DFT results

ScHf2ZnN (space group P4/mmm) | r2SCAN | calculated band gap in the presence of spin-orbit coupling 0.00 eV
monoclinic ordered Sc₂Se₀.₅S₂.₅ (space group C2/m, no. 12), Sc monovacancy (VSc), 4i site at (0.49, 0, 0.73), under the growth conditions most favorable for the defect | r2SCAN with HSE06 band edges (remark: further charges may be stable) | formation energy (charge +1, Fermi level at VBM) 1.07 eV | formation energy (charge -1, Fermi level at VBM) 2.50 eV | formation energy (charge -2, Fermi level at VBM) 3.12 eV | formation energy (charge -3, Fermi level at VBM) 3.93 eV
cubic Mn₅PdS₈ (space group F4̄3m, no. 216) | r2SCAN | volume scaling exponent of the magnetic moment 0.76 | B 77.3 GPa
rhombohedral InAsO₂ (space group R3̄m, no. 166) | LDA | average volume per atom 14.3 Å³/atom